DFT results

* B2 CoGa [Pm3̄m, cubic]: DFT (LDA) cell volume V 22.38 Å³, number of atoms in the cell 2, volume per atom 11.19 Å³
* In₂Ga₃N₅ [I4̄m2, tetragonal]: r2SCAN0 volume of the unit cell 253.8 Å³, number of formula units Z 2